First-principles data

At the HSE06 level, orthorhombic PbMgCdO4 (space group Imma, orthorhombic) shows a calculated least direct gap of 2.03 eV, a calculated band gap with spin-orbit coupling of 2.03 eV and a calculated least direct gap with spin-orbit coupling of 2.03 eV.

At the HSE06 level, Cu2ZnSnS4 (space group I-42m) shows a calculated least direct gap of 1.16 eV, a calculated band gap with spin-orbit coupling of 1.15 eV and a calculated least direct gap with spin-orbit coupling of 1.15 eV.

At the r2SCANh level, α-phosphorus sesquisulfide (space group Pnma, orthorhombic) shows a calculated least direct gap of 3.54 eV.

At the HSE06 level, triclinic RbNaNp2Br8 (space group P-1, triclinic) shows a calculated least direct gap of 3.22 eV.